Sr2Rh3Sb (P63/mmc); r²SCAN; D(E_F): 0.58 per eV per atom